Computed values

In4Hf3 (P4/mbm, #127) was studied in DFT (r2SCAN), where its ratio of absorption cross-section to particle volume for a small sphere suspended in water at wavelengths of 400 to 700 nm equals 12 μm²/μm³ and its ratio of absorption cross-section to particle volume for a small sphere suspended in water at wavelengths of 700 to 1350 nm equals 4.5 μm²/μm³.

Within DFT (r2SCAN), RhEr2Si3 (P63/mmc, #194) is found to have a ratio of absorption cross-section to particle volume for a small sphere suspended in water at wavelengths of 400 to 700 nm of 14 μm²/μm³ and a ratio of absorption cross-section to particle volume for a small sphere suspended in water at wavelengths of 700 to 1350 nm of 5.3 μm²/μm³.

Within DFT (r2SCAN), La2Pt3Ga4Al (P-4m2) is found to have a ratio of absorption cross-section to particle volume for a small sphere suspended in water at wavelengths of 400 to 700 nm of 21 μm²/μm³ and a ratio of absorption cross-section to particle volume for a small sphere suspended in water at wavelengths of 700 to 1350 nm of 5.8 μm²/μm³.

TiInCuS3 (Cmcm, #63) was studied in DFT (r2SCAN), where its ratio of absorption cross-section to particle volume for a small sphere suspended in water at wavelengths of 400 to 700 nm equals 15 μm²/μm³ and its ratio of absorption cross-section to particle volume for a small sphere suspended in water at wavelengths of 700 to 1350 nm equals 3.9 μm²/μm³.

Within DFT (r2SCAN), FeMn2Ta3 (P4/mmm, #123) is found to have a ratio of absorption cross-section to particle volume for a small sphere suspended in water at wavelengths of 400 to 700 nm of 7.5 μm²/μm³ and a ratio of absorption cross-section to particle volume for a small sphere suspended in water at wavelengths of 700 to 1350 nm of 3.0 μm²/μm³.

Within DFT (r2SCAN), BiPt2Pd8 (C2/m, #12) is found to have a ratio of absorption cross-section to particle volume for a small sphere suspended in water at wavelengths of 400 to 700 nm of 16 μm²/μm³ and a ratio of absorption cross-section to particle volume for a small sphere suspended in water at wavelengths of 700 to 1350 nm of 3.1 μm²/μm³.

Within DFT (r2SCAN), Rh3RuLa2As4 (P-4m2, #115) is found to have a ratio of absorption cross-section to particle volume for a small sphere suspended in water at wavelengths of 400 to 700 nm of 16 μm²/μm³ and a ratio of absorption cross-section to particle volume for a small sphere suspended in water at wavelengths of 700 to 1350 nm of 6.4 μm²/μm³.

URbSeS (R3m, #160) was studied in r2SCAN+rVV10, where its ratio of absorption cross-section to particle volume for a small sphere suspended in water at wavelengths of 400 to 700 nm equals 2.9 μm²/μm³ and its ratio of absorption cross-section to particle volume for a small sphere suspended in water at wavelengths of 700 to 1350 nm equals 8.9 μm²/μm³.

Within DFT (r2SCAN), Pd9Ta2Mg (P4/mmm, #123) is found to have a ratio of absorption cross-section to particle volume for a small sphere suspended in water at wavelengths of 400 to 700 nm of 8.5 μm²/μm³ and a ratio of absorption cross-section to particle volume for a small sphere suspended in water at wavelengths of 700 to 1350 nm of 2.0 μm²/μm³.

NiMn2 (I41/amd, #141) was studied in DFT (r2SCAN), where its ratio of absorption cross-section to particle volume for a small sphere suspended in water at wavelengths of 400 to 700 nm equals 10 μm²/μm³ and its ratio of absorption cross-section to particle volume for a small sphere suspended in water at wavelengths of 700 to 1350 nm equals 3.7 μm²/μm³.

BiAu2Y5 (I4/mcm, #140) was studied in DFT (r2SCAN), where its ratio of absorption cross-section to particle volume for a small sphere suspended in water at wavelengths of 400 to 700 nm equals 22 μm²/μm³ and its ratio of absorption cross-section to particle volume for a small sphere suspended in water at wavelengths of 700 to 1350 nm equals 6.9 μm²/μm³.

In3ZnY2 (P63/mmc, #194) was studied in DFT (r2SCAN), where its ratio of absorption cross-section to particle volume for a small sphere suspended in water at wavelengths of 400 to 700 nm equals 13 μm²/μm³ and its ratio of absorption cross-section to particle volume for a small sphere suspended in water at wavelengths of 700 to 1350 nm equals 5.3 μm²/μm³.